With DFT-r2SCAN, we obtain for Y$_{4}$Pt$_{3}$Ag [Pm] a distance to the convex hull of 0.0 meV per atom, a crystal binding energy relative to isolated atoms of 5.65 eV/atom, a D(E$_{F}$) of 0.60 per eV per atom, a γ$_{band}$ of 11.36 mJ/(mol K²), a D$_{calc}$ of 9.63 g cm⁻³ and a formation energy E$_{f}$ calculated with spin–orbit coupling (SOC) of -1.084 eV/atom.
With DFT-r2SCAN, we obtain for LaTi$_{2}$Pt$_{2}$ [I4/mmm] a distance to the convex hull of 36 meV per atom, a crystal binding energy relative to isolated atoms of 5.89 eV/atom, a D(E$_{F}$) of 0.81 per eV per atom, a γ$_{band}$ of 9.55 mJ/(mol K²), a D$_{calc}$ of 10.01 g cm⁻³ and a formation energy E$_{f}$ calculated with spin–orbit coupling (SOC) of -0.962 eV/atom.
With DFT-r2SCAN, we obtain for V$_{2}$Rh$_{9}$Zn [P4/mmm] a distance to the convex hull of 15 meV per atom, a crystal binding energy relative to isolated atoms of 5.33 eV/atom, a D(E$_{F}$) of 0.74 per eV per atom, a γ$_{band}$ of 21.0 mJ/(mol K²) and a D$_{calc}$ of 11.19 g cm⁻³.
Calculations on AgNb$_{2}$Se$_{2}$S$_{4}$ [C2/m] with r2SCAN+rVV10 yield a distance to the convex hull of 82 meV per atom, a crystal binding energy relative to isolated atoms of 4.59 eV/atom, a D(E$_{F}$) of 0.60 per eV per atom, a γ$_{band}$ of 12.78 mJ/(mol K²) and a D$_{calc}$ of 5.13 g cm⁻³.